When the calcium lanthanum zirconium oxide CaLa<sub>2</sub>ZrO<sub>6</sub> (R3) (for T = 600 K) is calculated with r2SCAN meta-GGA, the lattice thermal conductivity is 2.5 W/(m K), the isotopically pure lattice thermal conductivity is 2.5 W/(m K), the lattice thermal conductivity in 100 nm grains is 1.8 W/(m K), the lattice thermal diffusivity is 0.95 mm²/s, the isochoric heat capacity is 2.62 MJ/(m³ K) and the heat capacity weighted anharmonic linewidth percent of frequency is 6.9.

We ran r2SCAN meta-GGA on ordered ZnSe<sub>0.8</sub>S<sub>0.2</sub> (R3m) (for T = 300 K) and found that its lattice thermal conductivity is 15 W/(m K), its isotopically pure lattice thermal conductivity is 15 W/(m K), its lattice thermal conductivity in 100 nm grains is 6.1 W/(m K), its lattice thermal diffusivity is 8.4 mm²/s, its isochoric heat capacity is 1.76 MJ/(m³ K) and its heat capacity weighted anharmonic linewidth percent of frequency is 1.3.